trigonal lithium cadmium sulfide (Li2CdS2) [P-3m1] by r²SCAN => magnetic moment 0.00 μB/formula unit
CeCoSi3 [I4mm] by GGA-PBEsol => magnetic moment 0.00 μB per formula unit
hexagonal Sr-La-Pb compound Sr3La2Pb3 [P6_3/mcm] by r²SCAN => magnetic moment 0.00 μB per formula unit
La2CuSb2 [P-4m2] by r2SCAN+rVV10 => net moment per formula unit 0.00 μB
tetragonal praseodymium nickel germanide (PrNiGe) [I4_1md] by GGA-PBEsol (remark: 4f moments left out) => total spin moment per formula unit 0.00 μB
inverse Heusler AlCoMn2 [F-43m] by HSE12 (remark: doubtful) => magnetic moment 1.97 μB/formula unit
CaMg2P2 [P-3m1] by HSE => magnetic moment per formula unit 0.00 μB
CrNi2Ga [P4/mmm] by GGA-PBEsol (remark: another spin order may be lower) => magnetic moment per formula unit 3.60 μB